r2SCAN meta-GGA predicts that RhPtGa (space group Pnma) has a states at Fermi level with spin-orbit coupling of 0.61 per eV per atom. r2SCAN meta-GGA predicts that TiTaCAs (space group P-6m2) has a states at Fermi level with spin-orbit coupling of 0.20 per eV per atom. r2SCAN meta-GGA predicts that Ti4Nb2C3Sb3 (space group C2/c) has a states at Fermi level with spin-orbit coupling of 0.52 per eV per atom. r2SCAN meta-GGA predicts that Ta5Nb4Au2 (space group P-1) has a states at Fermi level with spin-orbit coupling of 0.88 per eV per atom. r2SCAN meta-GGA gives Rb2AgPbF6 (space group Fm-3m) a states at Fermi level with spin-orbit coupling of 0.15 per eV per atom. r2SCAN meta-GGA gives Sc2Ta3C4 (space group C2/m) a states at Fermi level with spin-orbit coupling of 0.31 per eV per atom and a cohesive energy with spin-orbit coupling of 7.57 eV/atom. r2SCAN meta-GGA predicts that Ni15CuSn4 (space group P4/mmm) has a states at Fermi level with spin-orbit coupling of 0.73 per eV per atom. r2SCAN+rVV10 gives La6PdSb2 (space group P-62m) a states at Fermi level with spin-orbit coupling of 0.77 per eV per atom.